Simulation summary

When Pd5Au2In (space group I4/mmm) is calculated with DFT (r2SCAN), the plasma energy is 4.11 eV, the rms electron group velocity at E_F is 4.65 ×10⁵ m/s, the figure of merit ρ_0λ is 16.9 ×10⁻¹⁶ Ω m², the minimum plasma frequency is 3.35 eV, the plasma frequency along the direction where it is highest is 4.45 eV and the product of bulk resistivity and mean free path (ρ_0λ) along the optimal axis is 14.5 ×10⁻¹⁶ Ω m².

We ran DFT (r2SCAN) on La3Mg7Sn4 (space group C2/m) and found that its plasma energy is 1.86 eV, its rms electron group velocity at E_F is 3.50 ×10⁵ m/s, its figure of merit ρ_0λ is 54.0 ×10⁻¹⁶ Ω m², its minimum plasma frequency is 1.66 eV, its plasma frequency along the direction where it is highest is 2.16 eV and its product of bulk resistivity and mean free path (ρ_0λ) along the optimal axis is 41.5 ×10⁻¹⁶ Ω m².

When Zr2Co2Ag (space group P4/mbm) is calculated with DFT (r2SCAN), the plasma energy is 2.88 eV, the rms electron group velocity at E_F is 2.77 ×10⁵ m/s, the figure of merit ρ_0λ is 17.8 ×10⁻¹⁶ Ω m², the minimum plasma frequency is 2.70 eV, the plasma frequency along the direction where it is highest is 2.96 eV and the product of bulk resistivity and mean free path (ρ_0λ) along the optimal axis is 17.0 ×10⁻¹⁶ Ω m².

When Ca4GeSb (space group P4/mmm) is calculated with DFT (r2SCAN), the plasma energy is 2.49 eV, the rms electron group velocity at E_F is 4.10 ×10⁵ m/s, the figure of merit ρ_0λ is 33.4 ×10⁻¹⁶ Ω m², the minimum plasma frequency is 2.46 eV, the plasma frequency along the direction where it is highest is 2.55 eV and the product of bulk resistivity and mean free path (ρ_0λ) along the optimal axis is 31.8 ×10⁻¹⁶ Ω m².

When MgTa2Pd9 (space group I4/mmm) is calculated with DFT (r2SCAN), the plasma energy is 3.35 eV, the rms electron group velocity at E_F is 5.22 ×10⁵ m/s, the figure of merit ρ_0λ is 23.9 ×10⁻¹⁶ Ω m², the minimum plasma frequency is 2.73 eV, the plasma frequency along the direction where it is highest is 3.62 eV and the product of bulk resistivity and mean free path (ρ_0λ) along the optimal axis is 20.0 ×10⁻¹⁶ Ω m².

When Ca4AuGa (space group C2/c) is calculated with DFT (r2SCAN), the plasma energy is 2.90 eV, the rms electron group velocity at E_F is 3.65 ×10⁵ m/s, the figure of merit ρ_0λ is 24.0 ×10⁻¹⁶ Ω m², the minimum plasma frequency is 2.31 eV, the plasma frequency along the direction where it is highest is 3.64 eV and the product of bulk resistivity and mean free path (ρ_0λ) along the optimal axis is 17.3 ×10⁻¹⁶ Ω m².

When Sc2InP (space group R-3m) is calculated with DFT (r2SCAN), the plasma energy is 3.99 eV, the rms electron group velocity at E_F is 5.22 ×10⁵ m/s, the figure of merit ρ_0λ is 16.9 ×10⁻¹⁶ Ω m², the minimum plasma frequency is 3.10 eV, the plasma frequency along the direction where it is highest is 4.37 eV and the product of bulk resistivity and mean free path (ρ_0λ) along the optimal axis is 14.9 ×10⁻¹⁶ Ω m².

We ran DFT (r2SCAN) on Sr2Pd3Bi (space group R-3m) and found that its plasma energy is 4.28 eV, its rms electron group velocity at E_F is 6.83 ×10⁵ m/s, its figure of merit ρ_0λ is 19.5 ×10⁻¹⁶ Ω m², its minimum plasma frequency is 3.57 eV, its plasma frequency along the direction where it is highest is 5.44 eV and its product of bulk resistivity and mean free path (ρ_0λ) along the optimal axis is 13.2 ×10⁻¹⁶ Ω m².